formula & space group & case & theory & remark & result & experimental value \\
\hline
CaIrCu & No. 74 & - & r²SCAN & - & elastic constant C$_{11}$ 151 GPa; elastic constant C$_{12}$ 85.9 GPa; elastic constant C$_{13}$ 92.4 GPa; elastic constant C$_{22}$ 255 GPa; elastic constant C$_{23}$ 98.9 GPa; elastic constant C$_{33}$ 167 GPa & - \\
rhombohedral LaAlO3 & R-3c & Mg on Al's site next to a vacancy of La & PBE0 & the host may rearrange around Mg_Al–v_La(0) & complex binding energy (positive means attraction) for (Mg$_{Al}$-V$_{La}$)$^{×}$ formed from Mg$_{Al}^{×}$ + V$_{La}^{×}$ 1.43 eV & - \\
Ba$_6$As$_2$SeS & No. 14 & - & r2SCAN+rVV10 & - & max. atomic-sphere spin moment m$_s$ 0.08 Bohr magnetons & - \\
Cr$_3$MnSe$_8$ & No. 166 & ε$_{biax}$ = -4.5% in the (0001) plane & rev-vdW-DF2 & - & cell volume per atom 19.6 Å^3/atom & - \\
Ni3Sb2Se2 & C2/m & - & r²SCAN & - & mean Ni Bader volume 12.3 Å^3; mean Sb Bader volume 23.2 Å^3; mean Se Bader volume 22.6 Å^3 & - \\
YInTeS & No. 160 & - & r2SCAN+rVV10 & - & shear modulus μ 16.4 GPa; Young's modulus 42.0 GPa; transverse contraction ratio 0.28; ρ 5.07 g/cc; K 30.2 GPa; universal anisotropy 0.45 & - \\
CeBi2O4Br & P4/mmm, no. 123 & - & r2SCAN+U & - & E$_f$ -2.20 eV atom⁻¹ & - \\
Sr4Hf3SnO12 & P-1 & Sn vacancy & r2SCAN with HSE06 band edges & - & number of unpaired electrons per defect of charge +3 1; number of unpaired electrons per defect of charge +2 0.00; number of unpaired electrons per defect of charge 0 0.00; number of unpaired electrons per defect of charge -3 1; number of unpaired electrons per defect of charge -4 0.00 & - \\
Cu3Ru4O12 & Im-3 & (100) surface & r²SCAN & - & surface formation energy 1.41 J/m2 & - \\
B2 FeCo & - & double counting: fixed, bands: pbesol, kelvin: 600 & PBEsol+DMFT at 600 K with a fixed double counting, paramagnetic & - & PM-state E$_{gap}$ (DMFT) 0.0 eV; largest long-time local moment (z component, paramagnetic DMFT) 2.40 Bohr magnetons; highest DMFT-calculated instantaneous local moment along the quantization axis 2.67 Bohr magnetons & FeCo (phase not stated): band gap = 0 eV (metallic, no gap) \\
Na2YCdF8 & Pmmm & - & r²SCAN & - & saturation magnetic polarisation J$_s$ 0.075 T; DOS spin polarization at E$_F$ -99 % & - \\
yavapaiite-type BaGe(PO4)2 & C2/m & holes & r2SCAN with spin–orbit coupling & - & Seebeck coefficient at 900 K and a carrier concentration of 1e+18 cm⁻³ 795 μV K⁻¹; Seebeck coefficient at 900 K and a carrier concentration of 1e+19 cm⁻³ 596 μV K⁻¹; Seebeck coefficient at 900 K and a carrier concentration of 1e+20 cm⁻³ 398 μV K⁻¹; Seebeck coefficient at 900 K and a carrier concentration of 1e+21 cm⁻³ 200 μV K⁻¹ & - \\